First-principles data

Compound; Space group; Functional; Formation energy from the elements [eV atom⁻¹]; measured
BaLuTe2; P4/mmm; PBEsol; -1.24; -
NaO4RbRu; P-6c2; r2SCAN; -1.42; -
B2 NiAl; Pm-3m; PBE; -0.65; formation enthalpy = -118 kJ/mol (β′, 298 K)
CrHfV; Imma; r2SCAN; 0.03; -
CdP4Sc4Se; R3m; PBEsol; -0.85; -
Al3Bi4Ta3; Cm; r²SCAN+rVV10; -0.10; -
Br3Cl3GeNaSc; P1; PBEsol; -1.57; -
NiFe2Cl8; C2/m; r²SCAN+U+rVV10; -0.98; -